{"formula": "tetragonal Al8CuPt3", "sg": "I4/mmm, No. 139", "xc": "LDA", "ρ [g/cm^3]": 7.31, "DOS(EF) [per eV per atom]": 0.38}